Simulation summary

YRh2Ge2 (space group P4/nmm, #129) / r2SCAN / energy above hull (E_hull): 40 meV/atom / atomisation energy per atom: 5.47 eV per atom / electronic density of states at the Fermi level N(E_F): 0.53 per eV per atom / Sommerfeld constant without mass enhancement: 6.25 mJ/(mol K²) / calculated density: 8.34 g/cc
ZrPt2Ni (space group I4/mmm) / PBEsol+DMFT / electronic heat capacity coefficient: 6.104 mJ/(mol K²)
ordered In0.75Ga0.25N (space group Cm, #8) / r2SCAN / constant-volume heat capacity at 50 K: 7.8 J/(mol K) / constant-volume heat capacity at 100 K: 17.6 J/(mol K) / constant-volume heat capacity at 200 K: 30.2 J/(mol K) / constant-volume heat capacity at 298 K: 38.0 J/(mol K) / constant-volume heat capacity at 600 K: 46.2 J/(mol K) / constant-volume heat capacity at 1000 K: 48.6 J/(mol K)
ScAu8Al2 (space group C2/m, #12) / r2SCAN / energy above hull (E_hull): 52 meV/atom / atomisation energy per atom: 3.90 eV per atom / electronic density of states at the Fermi level N(E_F): 0.26 per eV per atom / Sommerfeld constant without mass enhancement: 6.7 mJ/(mol K²) / calculated density: 14.79 g/cc / E_form (SOC): -0.409 eV per atom
Ni8CuAu3 (space group P-6m2, #187) / PBEsol+DMFT / electronic heat capacity coefficient: 143.9 mJ/(mol K²)
DyAsO (space group Imm2, #44) / r2SCAN / energy above hull (E_hull): 0.0 meV/atom / electronic density of states at the Fermi level N(E_F): 0.13 per eV per atom / Sommerfeld constant without mass enhancement: 0.90 mJ/(mol K²) / calculated density: 7.65 g/cc
Co5Ge (space group P-3m1, #164) / PBEsol+DMFT / electronic heat capacity coefficient: 184.38 mJ/(mol K²)
Ba2SrSnO (space group Imma, #74) / r²SCAN+rVV10 / energy above hull (E_hull): 24 meV/atom / atomisation energy per atom: 4.22 eV per atom / electronic density of states at the Fermi level N(E_F): 0.016 per eV per atom / Sommerfeld constant without mass enhancement: 0.20 mJ/(mol K²) / calculated density: 5.41 g/cc / E_form (SOC): -1.675 eV per atom
Cr2N (space group P-31m, #162) / r2SCAN / vibrational entropy S_vib at T = 50 K: 1.5 J/(mol K) / vibrational entropy S_vib at T = 100 K: 10.5 J/(mol K) / vibrational entropy S_vib at T = 200 K: 34.5 J/(mol K) / vibrational entropy S_vib at T = 298 K: 55.8 J/(mol K) / vibrational entropy S_vib at T = 600 K: 101.4 J/(mol K) / vibrational entropy S_vib at T = 1000 K: 138.3 J/(mol K); vs experimental value: standard entropy 65.3 J/(mol K) (hexagonal, 298 K)
Ba6Ca2RuIr3O18 (space group Cm) / r2SCAN / energy above hull (E_hull): 8 meV/atom / atomisation energy per atom: 5.41 eV per atom / electronic density of states at the Fermi level N(E_F): 0.22 per eV per atom / Sommerfeld constant without mass enhancement: 15.6 mJ/(mol K²) / calculated density: 7.05 g/cc / E_form (SOC): -2.250 eV per atom
Zr2Cu3Ga (space group Fmmm, #69) / r2SCAN / energy above hull (E_hull): 73 meV/atom / atomisation energy per atom: 4.61 eV per atom / electronic density of states at the Fermi level N(E_F): 0.69 per eV per atom / Sommerfeld constant without mass enhancement: 9.78 mJ/(mol K²) / calculated density: 7.75 g/cc
Y4As3Te (space group P63/mmc, #194) / r²SCAN+rVV10 / energy above hull (E_hull): 0.0 meV/atom / atomisation energy per atom: 5.46 eV per atom / electronic density of states at the Fermi level N(E_F): 0.22 per eV per atom / Sommerfeld constant without mass enhancement: 4.16 mJ/(mol K²) / calculated density: 5.75 g/cc / E_form (SOC): -1.821 eV per atom